{"compound": "zinc tin antimonide (100) [I-42d] on top of gallium antimonide (100) [F-43m], lattice match 2", "method": "r2SCAN+rVV10", "closest approach of atoms across the junction [Å]": 2.61}